At the r²SCAN level, NbPd₇ (Fmmm, no. 69) shows a unit cell volume (32 atoms) of 484.0 Å³.

According to MACE-MPA-0 (machine-learned potential), Pb2HfSnO6 (I4mm) has a unit cell volume (Z = 2) of 287.7 Å³.

According to r2SCAN+rVV10, Bi2PdO4 (P4/ncc) has a unit cell volume of 433.7 Å³ and a number of atoms in the cell of 28.

At the PET-MAD-S 1.6 (machine-learned potential) level, cubic pyrochlore calcium pyrotantalate shows a unit cell volume (Z = 8) of 1131 Å³.

According to r2SCAN+rVV10, TlICl (I4/mmm, no. 139) has a unit cell volume of 428.4 Å³, a number of formula units Z of 4 and a volume per atom of 35.70 Å³.

According to r²SCAN, CSi₇ (C2/m, no. 12) has a unit cell volume of 297.4 Å³ and a number of atoms in the cell of 16.

According to r2SCAN+rVV10, CaPdO₃ (P6₃mc, no. 186) has a unit cell volume (Z = 2) of 131.0 Å³.

According to r²SCAN, Na₂PtS₂ (Cmc2₁, no. 36) has a unit cell volume (20 atoms) of 400.2 Å³.